Simulation summary

- RaSr2Po3 in P-3m1: r2SCAN+rVV10 shifted to the HSE06 gap refractive index in the long-wavelength limit 2.52, high-frequency dielectric constant ε$_∞$ 6.36, refractive index n (λ = 589 nm) 2.86, Δn (long-wavelength limit) 0.015, double refraction for 589 nm light 0.044, direct-transition absorption onset at α = 1 × 10⁴ cm⁻¹ 2.31 eV
- RbSrNbSe$_4$ in P2$_1$/m, #11: r2SCAN+rVV10 shifted to the HSE06 gap refractive index in the long-wavelength limit 2.35, high-frequency dielectric constant ε$_∞$ 5.53, refractive index n (λ = 589 nm) 2.59, Δn (long-wavelength limit) 0.084, double refraction for 589 nm light 0.141, direct-transition absorption onset at α = 1 × 10⁴ cm⁻¹ 2.72 eV
- silver perrhenate in Pmn2$_1$, #31: r2SCAN shifted to the HSE06 gap refractive index in the long-wavelength limit 2.05, high-frequency dielectric constant ε$_∞$ 4.20, refractive index n (λ = 589 nm) 2.12, Δn (long-wavelength limit) 0.065, double refraction for 589 nm light 0.079, Abbe number V$_d$ 20
- Sr2ZrGeO6 in Fm-3m: r2SCAN shifted to the HSE06 gap refractive index in the long-wavelength limit 1.95, high-frequency dielectric constant ε$_∞$ 3.81, refractive index n (λ = 589 nm) 1.98, Abbe number V$_d$ 46, direct-transition absorption onset at α = 1 × 10⁴ cm⁻¹ 6.15 eV, calculated onset–gap separation (E$_{onset}$ − E$_{gap}$) 0.23 eV
- LaAl2CmO6 in Imm2: r2SCAN shifted to the HSE06 gap refractive index in the long-wavelength limit 2.04, high-frequency dielectric constant ε$_∞$ 4.15, refractive index n (λ = 589 nm) 2.07, Δn (long-wavelength limit) 0.027, double refraction for 589 nm light 0.028, Abbe number V$_d$ 47
- RbSc(CO$_3$)$_2$ in C2/c, #15: r2SCAN shifted to the HSE06 gap refractive index in the long-wavelength limit 1.65, high-frequency dielectric constant ε$_∞$ 2.72, refractive index n (λ = 589 nm) 1.67, Δn (long-wavelength limit) 0.135, double refraction for 589 nm light 0.142, Abbe number V$_d$ 50
- C$_{28}$H$_{28}$CdCl$_2$N$_8$ in P-1, #2: r2SCAN+rVV10 shifted to the HSE06 gap refractive index in the long-wavelength limit 1.74, high-frequency dielectric constant ε$_∞$ 3.04, refractive index n (λ = 589 nm) 1.78, Δn (long-wavelength limit) 0.102, double refraction for 589 nm light 0.115, Abbe number V$_d$ 30
- ordered Mg$_{0.75}$Zn$_{0.25}$V$_2$O$_4$ in C2, #5: r2SCAN+U shifted to the HSE06 gap refractive index in the long-wavelength limit 2.10, high-frequency dielectric constant ε$_∞$ 4.40, refractive index n (λ = 589 nm) 2.21, Δn (long-wavelength limit) 0.103, double refraction for 589 nm light 0.159, Abbe number V$_d$ 8.5
- RbAgCl$_2$ in Cmcm, #63: r2SCAN+rVV10 shifted to the HSE06 gap refractive index in the long-wavelength limit 1.74, high-frequency dielectric constant ε$_∞$ 3.02, refractive index n (λ = 589 nm) 1.77, Δn (long-wavelength limit) 0.042, double refraction for 589 nm light 0.043, Abbe number V$_d$ 30
- LiAgPtCl$_6$ in P-31c, #163: r2SCAN shifted to the HSE06 gap refractive index in the long-wavelength limit 2.25, high-frequency dielectric constant ε$_∞$ 5.05, refractive index n (λ = 589 nm) 2.52, Δn (long-wavelength limit) 0.028, double refraction for 589 nm light 0.066, direct-transition absorption onset at α = 1 × 10⁴ cm⁻¹ 2.65 eV
- K2Fe(SO4)F3 in Pbcn: r2SCAN+U shifted to the HSE06 gap refractive index in the long-wavelength limit 1.55, high-frequency dielectric constant ε$_∞$ 2.39, refractive index n (λ = 589 nm) 1.57, Δn (long-wavelength limit) 0.032, double refraction for 589 nm light 0.038, Abbe number V$_d$ 38
- Na$_2$CoF$_4$ in Pbam, #55: r2SCAN+U shifted to the HSE06 gap refractive index in the long-wavelength limit 1.42, high-frequency dielectric constant ε$_∞$ 2.02, refractive index n (λ = 589 nm) 1.43, Δn (long-wavelength limit) 0.012, double refraction for 589 nm light 0.013, Abbe number V$_d$ 79
- Sr$_2$LaUO$_6$ in P2$_1$/c, #14: r2SCAN+U shifted to the HSE06 gap refractive index in the long-wavelength limit 1.95, high-frequency dielectric constant ε$_∞$ 3.78, refractive index n (λ = 589 nm) 1.98, Δn (long-wavelength limit) 0.023, double refraction for 589 nm light 0.024, Abbe number V$_d$ 38
- C$_{14}$H$_{11}$F$_6$N$_2$OP in P-1, #2: r2SCAN+rVV10 shifted to the HSE06 gap refractive index in the long-wavelength limit 1.81, high-frequency dielectric constant ε$_∞$ 3.27, refractive index n (λ = 589 nm) 1.95, Δn (long-wavelength limit) 0.618, double refraction for 589 nm light 0.877, direct-transition absorption onset at α = 1 × 10⁴ cm⁻¹ 2.91 eV
- NaCaAlCl6 in P312: r2SCAN+rVV10 shifted to the HSE06 gap refractive index in the long-wavelength limit 1.69, high-frequency dielectric constant ε$_∞$ 2.85, refractive index n (λ = 589 nm) 1.71, Δn (long-wavelength limit) 0.022, double refraction for 589 nm light 0.024, Abbe number V$_d$ 48
- Ba$_6$Sc$_2$Ga$_4$O$_{15}$ in P2/c, #13: r2SCAN shifted to the HSE06 gap refractive index in the long-wavelength limit 1.90, high-frequency dielectric constant ε$_∞$ 3.60, refractive index n (λ = 589 nm) 1.93, Δn (long-wavelength limit) 0.029, double refraction for 589 nm light 0.031, Abbe number V$_d$ 40